{"formula": "Li3TbBi2", "sg": "P-3m1", "xc": "PET-OMat-S (machine-learned potential)", "unit-cell volume (Z = 1) [Å³]": 138.1}
{"formula": "ZrO2", "sg": "P42/nmc", "xc": "PBE", "unit-cell volume [Å³]": 68.67, "number of formula units Z": 2, "volume per atom [Å³]": 11.44}
{"formula": "Hf2Ta5N7", "sg": "C2/m", "xc": "PBE", "unit-cell volume (Z = 2) [Å³]": 309.1}
{"formula": "gray Se", "xc": "vdW-DF2", "unit-cell volume [Å³]": 88.35, "number of atoms in the cell": 3}
{"formula": "NH4TiOF3", "sg": "Pma2", "xc": "r2SCAN+rVV10", "unit-cell volume [Å³]": 176.4, "number of atoms in the cell": 20}
{"formula": "Fe3Ge", "sg": "Fm-3m", "xc": "MACE-MPA-0 (machine-learned potential)", "unit-cell volume [Å³]": 191.7, "number of formula units Z": 4}
{"formula": "ordered SnS0.8Te0.2", "sg": "R-3m", "xc": "HSE06", "unit-cell volume (hexagonal axes, 30 atoms) [Å³]": 775.4, "volume per atom [Å³]": 25.85}
{"formula": "La3TiO6", "sg": "Pm", "xc": "PBE", "unit-cell volume (Z = 1) [Å³]": 154.3}
{"formula": "NaZnNiF6", "sg": "P1", "xc": "r2SCAN+U", "unit-cell volume (18 atoms) [Å³]": 214.0}
{"formula": "ordered AuPSe0.5S1.5", "sg": "Cm", "xc": "r2SCAN+D3(BJ)", "unit-cell volume [Å³]": 358.6, "number of atoms in the cell": 16, "volume per atom [Å³]": 22.41}
{"formula": "In3GaSc2N6", "sg": "Cm", "xc": "PET-OMAD-S (machine-learned potential)", "unit-cell volume [Å³]": 343.6, "number of formula units Z": 2, "volume per atom [Å³]": 14.32}
{"formula": "CoCuAl6", "sg": "P-6m2", "xc": "LDA", "unit-cell volume [Å³]": 112.3, "number of atoms in the cell": 8}